Simulation summary

We ran TASK on tetragonal NpOSe (#129) (ε_[100] = +0.8%, uniaxial) and found that its net spin moment is 1.00 μ_B/atom.
We ran r²SCAN+rVV10 on monoclinic TlSr$_2$LaS$_4$ (#10) and found that its m$_h$ at 19° to the (001) plane normal is 0.34 m₀, its hole mass along the b-axis is 0.52 m₀ and its hole eff. mass (19° from a) is 1.2 m₀.